DFT results

## orthorhombic Ti₅(CN₂)N₅ (space group Pmmm), temperature: 1600
PET-OMat, by heating in classical dynamics results
temperature of the first symmetry change of the time-averaged structure in molecular dynamics with a universal interatomic potential: 250 K

## orthorhombic K₂CO₃ (space group Pmmn), temperature: 1200
PET-MAD, by heating in classical dynamics results
temperature of the first symmetry change of the time-averaged structure in molecular dynamics with a universal interatomic potential: 712 K